DFT results

According to r2SCAN+rVV10 with HSE06 band edges, bismuth on the phosphorus site in strontium zinc bismuth phosphide Sr₂ZnBiP (space group P2₁/m) (in the growth that favours it most) has a formation energy in the +1 charge state with the Fermi level at the valence band maximum of 1.44 eV and a formation energy in the 0 charge state with the Fermi level at the valence band maximum of 0.99 eV.
According to r2SCAN with HSE06 band edges, Zr on Y's site in YBO2Se (space group Cmc21) (in the growth that favours it most) has a formation energy in the +1 charge state with the Fermi level at the valence band maximum of -0.80 eV, a formation energy in the 0 charge state with the Fermi level at the valence band maximum of 1.35 eV and a formation energy in the -1 charge state with the Fermi level at the valence band maximum of 4.28 eV.
According to r2SCAN+rVV10 with HSE06 band edges, a sulfur vacancy in barium gold tin sulfide BaAu₂SnS₄ (space group C222₁) (site 8c at 0.21 0.49 0.32, in the growth that favours it most) (remark: further charges may be stable) has a formation energy in the +1 charge state with the Fermi level at the valence band maximum of 1.76 eV and a formation energy in the 0 charge state with the Fermi level at the valence band maximum of 1.36 eV.
According to r2SCAN with HSE06 band edges, a selenium atom occupying an arsenic lattice site in zinc arsenide ZnAs₂ (space group P2₁/c) (site 4e at 0.07 0.74 0.89, in the growth that favours it most) has a formation energy in the +1 charge state with the Fermi level at the valence band maximum of 0.88 eV and a formation energy in the -1 charge state with the Fermi level at the valence band maximum of 2.33 eV.
According to r2SCAN with HSE06 band edges, tantalum on the silver site in silver tantalum oxide AgTaO₃ (space group R-3c) (in equilibrium with the phases into which the crystal would decompose) (remark: further charges may be stable) has a formation energy in the +4 charge state with the Fermi level at the valence band maximum of -3.82 eV, a formation energy in the +1 charge state with the Fermi level at the valence band maximum of 6.27 eV and a formation energy in the 0 charge state with the Fermi level at the valence band maximum of 9.64 eV.
At the r2SCAN with HSE06 band edges level, Li on Mg's site in MgIn2S4 (space group Fd-3m) (in the growth that favours it most) (remark: further charges may be stable) shows a formation energy in the +3 charge state with the Fermi level at the valence band maximum of -1.09 eV, a formation energy in the +1 charge state with the Fermi level at the valence band maximum of 0.91 eV and a formation energy in the -1 charge state with the Fermi level at the valence band maximum of 1.63 eV.
At the r2SCAN+rVV10 with HSE06 band edges level, an antimony vacancy in strontium aluminum antimonide Sr₃AlSb₃ (space group Cmce) (site 16g at 0.16 0.21 0.62, in the growth that favours it most) (remark: further charges may be stable) shows a formation energy in the +2 charge state with the Fermi level at the valence band maximum of 1.05 eV and a formation energy in the +1 charge state with the Fermi level at the valence band maximum of 1.20 eV.
According to r2SCAN with HSE06 band edges, Zr on Y's site in delafossite YCuO2 (space group R-3m) (in the growth that favours it most) has a formation energy in the +1 charge state with the Fermi level at the valence band maximum of -0.37 eV, a formation energy in the 0 charge state with the Fermi level at the valence band maximum of 2.66 eV and a formation energy in the -1 charge state with the Fermi level at the valence band maximum of 5.35 eV.